Calculated properties

rhombohedral Ge₄Te₃S in No. 166 (temperature: 600, bands: hse06, carriers: holes, doping: 19) was studied in r2SCAN's bands fitted to HSE06's (with spin-orbit coupling), where its band gap of the bands used, in HSE06 with spin-orbit coupling equals 0.40 eV.